Simulation summary

Task: estimate the r²SCAN+U result for FeO<sub>7</sub>P<sub>2</sub>Zn in P-1.
Answer: isochoric heat capacity (50 K) 29 J/(mol K), isochoric heat capacity (100 K) 77 J/(mol K), isochoric heat capacity (200 K) 142 J/(mol K), isochoric heat capacity (298 K) 182 J/(mol K), isochoric heat capacity (600 K) 238 J/(mol K) and isochoric heat capacity (1000 K) 260 J/(mol K)